First-principles data

Calculations on CePd2Al8 (C2/m, monoclinic) with r2SCAN yield an EFG tensor eigenvalue Vzz for Pd of 1.55 ×10²¹ V/m², an EFG asymmetry parameter η at the Pd site of 0.68, an absolute value of the nuclear quadrupole coupling constant of palladium of 24.8 MHz and a highest ν_NQR(Pd) of 6.92 MHz.
Calculations on C4H7ClN2Na2O4S (Imma, orthorhombic) with r²SCAN+rVV10 yield an EFG tensor eigenvalue Vzz for Na of -0.59 ×10²¹ V/m², an EFG asymmetry parameter η at the Na site of 0.60, an absolute value of the nuclear quadrupole coupling constant of sodium of 1.47 MHz, a highest ν_NQR(Na) of 0.779 MHz, an EFG tensor eigenvalue Vzz for N of -6.14 ×10²¹ V/m² and an EFG asymmetry parameter η at the N site of 0.41.
With r2SCAN, we obtain for IrPd3Ge2 (Ibam, orthorhombic) an EFG tensor eigenvalue Vzz for Ge of -8.91 ×10²¹ V/m², an EFG asymmetry parameter η at the Ge site of 0.54, an absolute value of the nuclear quadrupole coupling constant of germanium of 42.2 MHz and a highest ν_NQR(Ge) of 6.87 MHz.
Calculations on CdPuF5 (C2/c, monoclinic) with r²SCAN+U yield an EFG tensor eigenvalue Vzz for Cd of 10.1 ×10²¹ V/m² and an EFG asymmetry parameter η at the Cd site of 0.19.
Calculations on K2PtI2Br4 (I4/mmm, tetragonal) with r²SCAN+rVV10 yield an EFG tensor eigenvalue Vzz for K of 0.30 ×10²¹ V/m², an EFG asymmetry parameter η at the K site of 0.00, an absolute value of the nuclear quadrupole coupling constant of potassium of 0.433 MHz, a highest ν_NQR(K) of 0.217 MHz, an EFG tensor eigenvalue Vzz for I of 79.3 ×10²¹ V/m² and an EFG asymmetry parameter η at the I site of 0.00.
Calculations on Ca2MgAu3 (P-3m1, trigonal) with r2SCAN yield an EFG tensor eigenvalue Vzz for Mg of -0.41 ×10²¹ V/m², an EFG asymmetry parameter η at the Mg site of 0.00, an absolute value of the nuclear quadrupole coupling constant of magnesium of 1.97 MHz and a highest ν_NQR(Mg) of 0.590 MHz.
With r²SCAN+rVV10, we obtain for Ba2InBiAs (P21/m) an EFG tensor eigenvalue Vzz for In of -9.31 ×10²¹ V/m², an EFG asymmetry parameter η at the In site of 0.25, an absolute value of the nuclear quadrupole coupling constant of indium of 174 MHz, a highest ν_NQR(In) of 28.8 MHz, an EFG tensor eigenvalue Vzz for Bi of -41.3 ×10²¹ V/m² and an EFG asymmetry parameter η at the Bi site of 0.51.
With r2SCAN, we obtain for Ba(AsF6)F (P-1) an EFG tensor eigenvalue Vzz for Ba of 12.5 ×10²¹ V/m², an EFG asymmetry parameter η at the Ba site of 0.93, an absolute value of the nuclear quadrupole coupling constant of barium of 71.3 MHz, a highest ν_NQR(Ba) of 40.5 MHz, an EFG tensor eigenvalue Vzz for As of -0.38 ×10²¹ V/m² and an EFG asymmetry parameter η at the As site of 0.13.
Calculations on SrFeCoSi2 (I-4m2, tetragonal) with r2SCAN yield an EFG tensor eigenvalue Vzz for Sr of -5.05 ×10²¹ V/m², an EFG asymmetry parameter η at the Sr site of 0.00, an absolute value of the nuclear quadrupole coupling constant of strontium of 37.2 MHz, a highest ν_NQR(Sr) of 6.21 MHz, an EFG tensor eigenvalue Vzz for Fe of 1.92 ×10²¹ V/m² and an EFG asymmetry parameter η at the Fe site of 0.00.
Calculations on Y3Pd3Al2 (P63/mcm) with r2SCAN yield an EFG tensor eigenvalue Vzz for Al of 0.58 ×10²¹ V/m², an EFG asymmetry parameter η at the Al site of 0.00, an absolute value of the nuclear quadrupole coupling constant of aluminum of 2.06 MHz and a highest ν_NQR(Al) of 0.618 MHz.
With r²SCAN+rVV10, we obtain for C16H12Br2N4Zn (P-1, triclinic) an EFG tensor eigenvalue Vzz for Zn of 2.81 ×10²¹ V/m², an EFG asymmetry parameter η at the Zn site of 0.14, an absolute value of the nuclear quadrupole coupling constant of zinc of 8.29 MHz and a highest ν_NQR(Zn) of 2.48 MHz.
With r2SCAN, we obtain for ZrNi4Al2 (P21/m) an EFG tensor eigenvalue Vzz for Zr of 8.25 ×10²¹ V/m², an EFG asymmetry parameter η at the Zr site of 0.29, an absolute value of the nuclear quadrupole coupling constant of zirconium of 35.1 MHz and a highest ν_NQR(Zr) of 10.4 MHz.
With r²SCAN+rVV10, we obtain for K2NaInBr6 (P2_1/c, monoclinic) an EFG tensor eigenvalue Vzz for K of -0.66 ×10²¹ V/m², an EFG asymmetry parameter η at the K site of 0.19, an absolute value of the nuclear quadrupole coupling constant of potassium of 0.964 MHz, a highest ν_NQR(K) of 0.485 MHz, an EFG tensor eigenvalue Vzz for Na of 0.168 ×10²¹ V/m² and an EFG asymmetry parameter η at the Na site of 0.52.
With r2SCAN, we obtain for Mg14CoSn (P-6m2) an EFG tensor eigenvalue Vzz for Co of -3.07 ×10²¹ V/m², an EFG asymmetry parameter η at the Co site of 0.07, an absolute value of the nuclear quadrupole coupling constant of cobalt of 31.1 MHz, a highest ν_NQR(Co) of 6.67 MHz, an EFG tensor eigenvalue Vzz for Sn of 2.41 ×10²¹ V/m² and an EFG asymmetry parameter η at the Sn site of 0.01.
Calculations on V2FePt9 (P4/mmm, tetragonal) with r2SCAN yield an EFG tensor eigenvalue Vzz for V of -2.58 ×10²¹ V/m², an EFG asymmetry parameter η at the V site of 0.00, an absolute value of the nuclear quadrupole coupling constant of vanadium of 3.24 MHz, a highest ν_NQR(V) of 0.695 MHz, an EFG tensor eigenvalue Vzz for Fe of 3.15 ×10²¹ V/m² and an EFG asymmetry parameter η at the Fe site of 0.00.
Calculations on NaCoPO4 (sodium cobalt(II) phosphate) (P2_1/c, monoclinic) with r²SCAN+U yield an EFG tensor eigenvalue Vzz for Na of -1.00 ×10²¹ V/m², an EFG asymmetry parameter η at the Na site of 0.70, an absolute value of the nuclear quadrupole coupling constant of sodium of 2.51 MHz, a highest ν_NQR(Na) of 1.36 MHz, an EFG tensor eigenvalue Vzz for Co of -0.82 ×10²¹ V/m² and an EFG asymmetry parameter η at the Co site of 0.33.
With r2SCAN, we obtain for Ag4SeF2 (Fdd2, orthorhombic) an EFG tensor eigenvalue Vzz for Se of -14.9 ×10²¹ V/m², an EFG asymmetry parameter η at the Se site of 0.89, an EFG tensor eigenvalue Vzz for F of -0.87 ×10²¹ V/m² and an EFG asymmetry parameter η at the F site of 0.84.
With r²SCAN+U+rVV10, we obtain for RbCrCl3 (C2/c) an EFG tensor eigenvalue Vzz for Rb of 2.37 ×10²¹ V/m², an EFG asymmetry parameter η at the Rb site of 0.70, an absolute value of the nuclear quadrupole coupling constant of rubidium of 7.66 MHz and a highest ν_NQR(Rb) of 4.13 MHz.
With r2SCAN, we obtain for WO(P2O7) (P2_1/c, monoclinic) an EFG tensor eigenvalue Vzz for W of -14.2 ×10²¹ V/m² and an EFG asymmetry parameter η at the W site of 0.29.
Calculations on K2(O2)Cl (I4/mmm, tetragonal) with r2SCAN yield an EFG tensor eigenvalue Vzz for K of -0.41 ×10²¹ V/m², an EFG asymmetry parameter η at the K site of 0.49, an absolute value of the nuclear quadrupole coupling constant of potassium of 0.592 MHz, a highest ν_NQR(K) of 0.308 MHz, an EFG tensor eigenvalue Vzz for Cl of -0.39 ×10²¹ V/m² and an EFG asymmetry parameter η at the Cl site of 0.12.
With r2SCAN, we obtain for Sc4W2In3C3 (C2/c) an EFG tensor eigenvalue Vzz for W of 19.8 ×10²¹ V/m² and an EFG asymmetry parameter η at the W site of 0.45.
With r2SCAN, we obtain for SrCu2GaS4 (I-42m) an EFG tensor eigenvalue Vzz for Sr of -0.06 ×10²¹ V/m², an EFG asymmetry parameter η at the Sr site of 0.00, an absolute value of the nuclear quadrupole coupling constant of strontium of 0.479 MHz, a highest ν_NQR(Sr) of 0.080 MHz, an EFG tensor eigenvalue Vzz for Cu of 1.66 ×10²¹ V/m² and an EFG asymmetry parameter η at the Cu site of 0.00.
Calculations on La2HgGe2 (P4/mbm, tetragonal) with r2SCAN yield an EFG tensor eigenvalue Vzz for La of 9.77 ×10²¹ V/m², an EFG asymmetry parameter η at the La site of 0.48, an absolute value of the nuclear quadrupole coupling constant of lanthanum of 48.7 MHz, a highest ν_NQR(La) of 10.2 MHz and an EFG tensor eigenvalue Vzz for Ge of -12.2 ×10²¹ V/m².
Calculations on Ba6PSe4 (Cmcm, orthorhombic) with r²SCAN+rVV10 yield an EFG tensor eigenvalue Vzz for P of -3.32 ×10²¹ V/m² and an EFG asymmetry parameter η at the P site of 0.96.
Calculations on Zr2MoGe6 (C222) with r2SCAN yield an EFG tensor eigenvalue Vzz for Zr of 3.11 ×10²¹ V/m², an EFG asymmetry parameter η at the Zr site of 0.14, an absolute value of the nuclear quadrupole coupling constant of zirconium of 13.3 MHz, a highest ν_NQR(Zr) of 3.96 MHz, an EFG tensor eigenvalue Vzz for Mo of -3.59 ×10²¹ V/m² and an EFG asymmetry parameter η at the Mo site of 0.35.
With r²SCAN+rVV10, we obtain for TlTbP2Se6 (P21) an EFG tensor eigenvalue Vzz for Tl of 4.89 ×10²¹ V/m² and an EFG asymmetry parameter η at the Tl site of 0.20.
Calculations on CsPdRhF6 (Imma, orthorhombic) with r2SCAN yield an EFG tensor eigenvalue Vzz for Cs of -0.27 ×10²¹ V/m², an EFG asymmetry parameter η at the Cs site of 0.55, an absolute value of the nuclear quadrupole coupling constant of cesium of 0.022 MHz, a highest ν_NQR(Cs) of 0.005 MHz, an EFG tensor eigenvalue Vzz for Rh of 6.43 ×10²¹ V/m² and an EFG asymmetry parameter η at the Rh site of 0.03.
Calculations on CuAl2-type iron distannide with r2SCAN yield an EFG tensor eigenvalue Vzz for Fe of -0.73 ×10²¹ V/m², an EFG asymmetry parameter η at the Fe site of 0.00, an EFG tensor eigenvalue Vzz for Sn of -10.8 ×10²¹ V/m² and an EFG asymmetry parameter η at the Sn site of 0.37.
With r²SCAN+U, we obtain for SnNbMoO6 (P4_2nm, tetragonal) an EFG tensor eigenvalue Vzz for Mo of -3.82 ×10²¹ V/m², an EFG asymmetry parameter η at the Mo site of 0.95, an absolute value of the nuclear quadrupole coupling constant of molybdenum of 2.03 MHz and a highest ν_NQR(Mo) of 0.541 MHz.
Calculations on KPdSn (C2/m, monoclinic) with r2SCAN yield an EFG tensor eigenvalue Vzz for K of -1.54 ×10²¹ V/m², an EFG asymmetry parameter η at the K site of 0.38, an absolute value of the nuclear quadrupole coupling constant of potassium of 2.25 MHz, a highest ν_NQR(K) of 1.15 MHz, an EFG tensor eigenvalue Vzz for Pd of 6.44 ×10²¹ V/m² and an EFG asymmetry parameter η at the Pd site of 0.46.
With r²SCAN+U, we obtain for Rb2KCeF6 (P2_1/c, monoclinic) an EFG tensor eigenvalue Vzz for Rb of -2.96 ×10²¹ V/m², an EFG asymmetry parameter η at the Rb site of 0.79, an absolute value of the nuclear quadrupole coupling constant of rubidium of 9.56 MHz, a highest ν_NQR(Rb) of 5.26 MHz, an EFG tensor eigenvalue Vzz for K of -0.79 ×10²¹ V/m² and an EFG asymmetry parameter η at the K site of 0.23.
Calculations on Zr5C4O (Immm, orthorhombic) with r2SCAN yield an EFG tensor eigenvalue Vzz for O of 0.55 ×10²¹ V/m², an EFG asymmetry parameter η at the O site of 0.65, an absolute value of the nuclear quadrupole coupling constant of oxygen of 0.339 MHz and a highest ν_NQR(O) of 0.095 MHz.